We ran HSE06 hybrid DFT on V8S7 (Pm) and found that its calculated energy band gap is 1.87 eV.

When hole transport in trigonal CdMgSSe (No. 156) is calculated with HSE06 + SOC, the largest ratio of power factor to scattering time at 300 K is 5.3 ×10¹⁰ W/(m K² s), the largest ratio of power factor to scattering time at 600 K is 16 ×10¹⁰ W/(m K² s) and the largest ratio of power factor to scattering time at 900 K is 30 ×10¹⁰ W/(m K² s).

When BiMgO3 (P21/c) is calculated with r2SCAN meta-GGA, the mean Bader effective charge Q_B of Bi is 2.27 e, the mean Bader effective charge Q_B of Mg is 1.76 e and the mean Bader effective charge Q_B of O is -1.34 e.

When monoclinic cesium rubidium silver sulfide (CsRbAg6S4) (No. 12) is calculated with HISS+SOC, the effective mass of electrons is 0.48 m0.

When monoclinic YAu6Al intermetallic (No. 12) is calculated with r2SCAN meta-GGA, the elastic stiffness C44 is 33.7 GPa, the elastic stiffness C55 is 23.8 GPa, the elastic stiffness C66 is 27.2 GPa, the elastic stiffness C15 is -26.6 GPa, the elastic stiffness C25 is 6.1 GPa and the elastic stiffness C35 is 10.1 GPa.

When the (001) surface of Au4Cu4Sn (I4/m) (6.5 Å film) is calculated with vdW-DF2, the WF is 5.01 eV.

When monoclinic cesium cadmium vanadium chloride (CsCdVCl6) (No. 5) is calculated with HSE06 hybrid DFT, the calculated energy band gap is 3.06 eV.

We ran r2SCAN meta-GGA on tetragonal neodymium iridium germanide (NdIr2Ge2) (No. 129) and found that its G-modulus is 58.3 GPa, its Young's modulus is 157 GPa, its ν is 0.35, its D_calc is 12.2 g/cm³, its bulk modulus (K) is 169 GPa and its elastic anisotropy index Aᵁ is 0.06.

When La2Pd4GaAl (P-3m1) is calculated with r2SCAN meta-GGA, the ρλ along the worst axis is 22.7 ×10⁻¹⁶ Ω m².

We ran r2SCAN meta-GGA on tetragonal BLaNRh (No. 129) and found that its total e–ph coupling constant is 0.29, its percentage of the electron-phonon coupling constant λ from the three lowest branches is 22 %, its T_c is 0.00 K, its anisotropic superconducting transition temperature is 0.00 K, its electronic specific heat coefficient γ including electron-phonon enhancement is 2.4 mJ/(K² mol of formula units) and its spin-summed density of states at the Fermi energy is 0.20 per eV per atom.

We ran r2SCAN meta-GGA on tetragonal lanthanum iron aluminum germanide (La2FeAl4Ge2) (No. 139) and found that its atomic volume is 20.5 Å^3/atom.

When rhombohedral promethium bismuth oxide (Pm6BiO12) (No. 148) is calculated with r2SCAN meta-GGA, the E_f is -3.12 eV/atom.

We ran r2SCAN meta-GGA on orthorhombic Fe3RhPd2 intermetallic (No. 65) and found that its volume-normalized absorption cross section of a small nanosphere in water (400–700 nm) is 12 μm²/μm³ and its volume-normalized absorption cross section of a small nanosphere in water (700–1350 nm) is 5.3 μm²/μm³.

We ran r2SCAN+rVV10 shifted to the HSE06 gap on MgHg3Se4 (I-42m) and found that its calculated blueshift of the absorption onset from the bandgap is 0.03 eV, its threshold energy for direct absorption of 10 per micrometer is 2.16 eV, its coefficient of direct absorption for 589 nm light is 9.6 per μm and its limiting efficiency of a 0.5-micrometre-thick solar cell based on the direct absorption spectrum is 24.7 %.

We ran r2SCAN + SOC on conduction electrons in monoclinic La4N2STe2 (No. 12) (remark: The undoped crystal's own electrons and holes change the coefficient by 10 μV/K or more up to 10¹⁹ per cm³ at 900 K, and the second set's often at heavier doping and lower temperature too. Those values hang on the gap, and on giving electrons and holes the same relaxation time. r2SCAN usually makes a gap too narrow. HSE06 gives these bands a gap of 1.10 eV) and found that its largest ratio of power factor to scattering time at 300 K is 8.4 ×10¹⁰ W/(m K² s), its largest ratio of power factor to scattering time at 600 K is 16 ×10¹⁰ W/(m K² s) and its largest ratio of power factor to scattering time at 900 K is 22 ×10¹⁰ W/(m K² s).

When orthorhombic Cd4STe3 (No. 25) is calculated with r2SCAN meta-GGA, the refractive index for light polarized along the a axis is 2.676, the refractive index n_b (E ∥ b) is 2.681 and the refractive index for light polarized along the c axis is 2.662.